[r2SCAN+rVV10] C20H12Cl4N2 in P21/c: E_hull = 324 meV/atom, E_coh = 5.17 eV/atom, crystal density = 1.57 g/cc
[r²SCAN] Rb2CeS2Cl2 in I4/mmm: r2SCAN Eg w/o SOC = 0.71 eV
[r²SCAN] Cu2FeGeS4 in I-42m: calculated energy gap = 0.8 eV
[r²SCAN] chromium zirconium oxide (Cr2ZrO8) in Pmn21: phonon contribution to the Helmholtz free energy (T = 50 K) = 75 meV/atom, phonon contribution to the Helmholtz free energy (T = 100 K) = 73 meV/atom, phonon contribution to the Helmholtz free energy (T = 200 K) = 60 meV/atom, phonon contribution to the Helmholtz free energy (T = 298 K) = 41 meV/atom, phonon contribution to the Helmholtz free energy (T = 600 K) = -52 meV/atom, phonon contribution to the Helmholtz free energy (T = 1000 K) = -230 meV/atom
[r²SCAN] Sc10Ge3Sb3 in P-62m: elastic modulus c11 = 177 GPa, elastic modulus c12 = 63.8 GPa, elastic modulus c13 = 37.5 GPa, elastic modulus c33 = 144 GPa, elastic modulus c44 = 56.9 GPa
[GGA-PBEsol] Nb4Ni4SiGe3 in I4mm, uniaxial [110] strain of -0.75%: frequency of the lowest Γ-point optical mode (negative values denote imaginary frequencies) = 109.8 cm^-1
[HSE] Ga3Al2N2P3 in Cm, (010) surface, 7.1 Å film: surface ionization energy = 6.0 eV
[r2SCAN+rVV10] C12H12CdO6 in C2221: calculated energy gap = 2.6 eV
[r2SCAN+rVV10] sodium lead iodide (NaPbI3) in R3c: average partial charge on sodium by Bader partitioning = 0.86 e, average partial charge on lead by Bader partitioning = 1.03 e, average partial charge on iodine by Bader partitioning = -0.63 e
[r²SCAN] Cu6Zn2Ge in P-1: cell volume per atom = 12 A^3/atom
[MS1] rubidium potassium lithium selenide (RbKLi2Se2) in P4mm (remark: doubtful): mh* (harmonic average over directions) = 1.060 mₑ
[r²SCAN] Bi2(SeO4)(TeO3)2 in C2/c: pressure derivative of the band gap = -49.0 meV/GPa, calculated slope of Eg versus the natural logarithm of volume = 1.68 eV, calculated direct-gap volume deformation potential aV = 1.93 eV, B = 34.3 GPa
[r²SCAN] La3Mg2Al7 in R-3m: D(EF) = 0.37 per eV per atom
[r²SCAN] rubidium scandium vanadium oxide (Rb3ScV2O8) in P-3m1: shear modulus μ = 29.8 GPa, elastic modulus = 76.0 GPa, Poisson's ratio ν = 0.28, crystal density = 3.83 g/cc, B = 53.1 GPa, Ranganathan–Ostoja-Starzewski anisotropy index = 2.2
[HSE] (BaxCa1−x)2CuO3 (x = 0.25) in Immm, random-alloy phase: calculated energy gap = 3.0 eV
[r²SCAN] La2IrPd3As4 in P-4m2: calculated band gap with SOC = 0.00 eV
[r²SCAN] barium vanadium nitride (BaVN2) in Cmce, for T = 300 K: median vg (heat carriers, highest-κ direction) = 2.2 km/s, median relaxation time τ of the heat carriers in the direction of maximum thermal conductivity = 5.1 ps
[HSE] AgSbSO2F6 in P21/c, (010) surface, ending in O (out of SO) over F, O, S (out of SO), 2 F, Ag (out of AgSb), Sb (out of AgSb), 2 F, O (out of SO), F, F, F, O, S (out of SO) and 2 F, from the bulk band edges: E_vac − E_CBM = 5.2 eV
[r2SCAN+U] barium iron chromium oxide (BaFeCr2O8) in P-1: shortest Cr–O bond length = 1.63 Å, shortest Fe–O bond length = 2.03 Å, shortest Ba–O bond length = 2.83 Å
[GGA-PBEsol] indium cadmium gallium fluoride (InCdGaF6) in P312, under biaxial strain of +3.6% in the (0001) plane, other dimensions fixed: frequency of the lowest Γ-point optical mode (negative values denote imaginary frequencies) = 32.16 cm^-1, mean electronic dielectric constant ε∞ = 2.680, orientationally averaged refractive index in the long-wavelength limit = 1.637, birefringence (ne − no) = -0.020
[r²SCAN] Sr-La-In compound SrLaIn in Pnma: In 5p orbital occupancy per atom = 2.8, indium 5p band centre (filled states only, Fermi level at zero) = -1.13 eV
[HSE] rubidium barium neptunium oxide (Rb2BaNpO5) in Immm: calculated energy gap = 4.0 eV
[HSE] indium gallium zinc oxide (InGaZnO4) in R3m, under biaxial strain of +3% in the (11-20) plane, other dimensions fixed: calculated minimum direct band gap = 2.594 eV; vs experimental value: unstrained InGaZnO4 (R-3m): band gap 3.5 eV (single crystal)
[LDA] AgAuZnGeTe4 in I-4: frequency of the lowest Γ-point optical mode (negative values denote imaginary frequencies) = 15.43 cm^-1